DFT results

At the r2SCAN with HSE06 band edges level, the V_Ba defect in BaNdGaO4 (space group No. 19) (under the most favorable growth conditions for the defect) (remark: further charges may be stable) shows a defect formation energy at the valence band maximum (q = +2) of 2.97 eV, a defect formation energy at the valence band maximum (q = +1) of 4.12 eV, a defect formation energy at the valence band maximum (q = 0) of 3.64 eV, a defect formation energy at the valence band maximum (q = -1) of 4.79 eV and a defect formation energy at the valence band maximum (q = -2) of 5.99 eV. At the r²SCAN level, RhIr5B4 (space group C2/m) shows an elastic stiffness constant C11 of 470 GPa, an elastic stiffness constant C12 of 214 GPa, an elastic stiffness constant C13 of 246 GPa, an elastic stiffness constant C22 of 484 GPa, an elastic stiffness constant C23 of 197 GPa and an elastic stiffness constant C33 of 470 GPa. At the r²SCAN level, WZ AlAs shows a nearest-neighbour Al–As distance of 2.46 Å. According to HSE06, KMnCrSe3 (space group No. 11) has a calculated energy gap of 1.9 eV. At the r²SCAN level, CdCrPa2O8 (space group I-4) shows a me* (DOS) of 7.7 mₑ, an effective density of states at the conduction band edge at 300 K of 5.4e+20 cm^-3, a separation between the lowest conduction band and the next one of the same spin of 0.00 eV, a separation between the spin-up and spin-down conduction band minima of 0.41 eV, an effective mass of holes of 5.7 mₑ and a density of states effective mass of holes of 6.9 mₑ. At the r²SCAN level, BaPbTi2O6 (space group Amm2) (+2.4% uniaxial strain along [010]) shows a cell volume per atom of 13 Å^3/atom. According to PET-OMAD-S+D3(BJ) (machine-learned potential), Cs2SrF4 (space group No. 139) (ε_biax = -0.5% in the (001) plane) has a lowest optical phonon frequency at Γ (imaginary shown as negative) of 25.84 cm-1. At the PET-OMAD-S (machine-learned potential) level, Zr2TiPt (space group No. 123) (constrained to the Zr2TiNi lattice) (remark: without LO-TO splitting) shows a top zone-centre optical mode of 245 cm-1. According to HSE06, Ag3Hf2F14 (space group No. 2) has a calculated minimum direct band gap of 2.95 eV and a calculated fundamental gap including spin–orbit effects of 2.87 eV. At the r²SCAN level, Ti6NbMo2 (space group No. 164) shows a Vzz(Nb) of 15.4 ×10²¹ V/m², an electric field gradient asymmetry η at the niobium nucleus of 0.00, an abs(CQ) for Nb of 119 MHz, a frequency of the uppermost Nb NQR line of 19.8 MHz, a Vzz(Mo) of 18.7 ×10²¹ V/m² and an electric field gradient asymmetry η at the molybdenum nucleus of 0.00. According to r²SCAN, the Mo_In defect in glassy indium-oxygen (40 at.% In and 60 at.% O) (site-averaged, EF at the VBM, referenced to bcc Mo and tetragonal In) (remark: the same calculation in HSE06 failed its lab check; a learned potential made the glass) has a formation energy for q = +3 of -5.17 eV and a formation energy for q = +2 of -3.84 eV. At the r²SCAN level, the S_Se (q = 0) defect in Y2SSeH2 (space group No. 164) (54-atom cell, chemical potentials of the pure elements) shows a formation enthalpy of -0.4 eV.